Simulation summary

| formula | space group | functional | unit cell volume (14 atoms) [Å³] |
|---|---|---|---|
| orthorhombic Co₃Al₂B₂ | #65 | r²SCAN | 134.8 |